Simulation summary

orthorhombic barium copper oxide (Ba2CuO3) (Immm), evaluated at temperature T = 300 K; r²SCAN; frequency below which heat is carried (50%): 57 cm-1; frequency below which heat is carried (90%): 189 cm-1
tetragonal Ga2GeSe (I-42d), evaluated at temperature T = 300 K; r²SCAN; frequency below which heat is carried (50%): 47 cm-1; frequency below which heat is carried (90%): 110 cm-1
monoclinic gallium titanium oxide (Ga2Ti7O6) (C2/m), evaluated at temperature T = 300 K; r²SCAN; frequency below which heat is carried (50%): 89 cm-1; frequency below which heat is carried (90%): 219 cm-1
Ba7Cl2F12 (P-6), at 300 K; r²SCAN; frequency below which heat is carried (50%): 33 cm-1; frequency below which heat is carried (90%): 102 cm-1
orthorhombic strontium manganese oxide (SrMn6O11) (Cmc21), evaluated at temperature T = 300 K; r2SCAN+U; frequency below which heat is carried (50%): 71 cm-1; frequency below which heat is carried (90%): 252 cm-1
monoclinic MnTe2S6 (C2/m), evaluated at temperature T = 600 K; r2SCAN+rVV10; frequency below which heat is carried (50%): 48 cm-1; frequency below which heat is carried (90%): 124 cm-1
tetragonal SrThP2S8 (P42/mbc), evaluated at temperature T = 600 K; r2SCAN+rVV10; frequency below which heat is carried (50%): 29 cm-1; frequency below which heat is carried (90%): 62 cm-1
tetragonal strontium calcium oxide (SrCaO2) (I41/amd), evaluated at temperature T = 300 K; r²SCAN; frequency below which heat is carried (50%): 56 cm-1; frequency below which heat is carried (90%): 179 cm-1
alpha-NbPd3, evaluated at temperature T = 300 K; r²SCAN; frequency below which heat is carried (50%): 112 cm-1; frequency below which heat is carried (90%): 162 cm-1
triclinic RbPt(SO4)2 (P-1), evaluated at temperature T = 600 K; r²SCAN; frequency below which heat is carried (50%): 48 cm-1; frequency below which heat is carried (90%): 536 cm-1
triclinic strontium vanadium oxide (SrVO3) (P-1), evaluated at temperature T = 600 K; r2SCAN+U; frequency below which heat is carried (50%): 73 cm-1; frequency below which heat is carried (90%): 569 cm-1
rhombohedral bismuth magnesium zirconium oxide (Bi2MgZrO6) (R3), evaluated at temperature T = 300 K; r²SCAN; frequency below which heat is carried (50%): 40 cm-1; frequency below which heat is carried (90%): 157 cm-1